compound; symmetry; system; functional; median phonon group velocity (heat-carrying modes, κ_max direction) [km/s]; median relaxation time of heat-carrying phonons along the highest-κ direction [ps]
trigonal BaAs₂O₆; P-31m; T = 600 K; DFT (r2SCAN); 2.5; 2.6